Simulation summary

LiAgGa2S4 [I-42m], -1.2% biaxial strain in the (001) plane / HISS / volume: 20.2 Å³/atom
SmSrCsBr<sub>6</sub> [P-31c] / r2SCAN+rVV10 / volume: 42.0 Å³/atom
IrTiSr<sub>3</sub>O<sub>7</sub> [I4mm] / DFT (r2SCAN) / volume: 13.1 Å³/atom
Na2PaUS6 [P21/c] / DFT (r2SCAN) / volume: 24.5 Å³/atom